DFT results

Crystal	Space group	Method	Theoretical least direct gap by G0W0 with spin-orbit coupling [eV]	Theoretical excess of the least direct gap over the band gap by G0W0 with spin-orbit coupling [eV]
BeS4Sc2	Fd-3m	G0W0@r2SCAN	1.97	0.00
CdMg2Te3	Cc	G0W0@r2SCAN (with r2SCAN's spin-orbit coupling added)	2.97	0.00
ordered Ge0.25Si0.75O2	P3_221	G0W0@r2SCAN (with r2SCAN's spin-orbit coupling added)	8.89	0.04
VBO4	I-4	G0W0@r2SCAN	5.30	0.00
BiMgVO5	P21/c	G0W0@r2SCAN (with r2SCAN's spin-orbit coupling added)	5.11	0.04
F5H2In	P-1	G0W0@r2SCAN (with r2SCAN's spin-orbit coupling added)	9.91	0.07
gallium telluride	R-3m	G0W0@r2SCAN (with r2SCAN's spin-orbit coupling added)	1.44	0.75
BeTe4SeO10F4	Pm	G0W0@r2SCAN (with r2SCAN's spin-orbit coupling added)	5.95	0.06
Mg3Te2Se	Cc	G0W0@r2SCAN (with r2SCAN's spin-orbit coupling added)	3.85	0.00
F3RbSn	R-3	G0W0@r2SCAN (with r2SCAN's spin-orbit coupling added)	6.99	0.31
Bi2O3	P42/n	G0W0@r2SCAN (with r2SCAN's spin-orbit coupling added)	2.83	0.29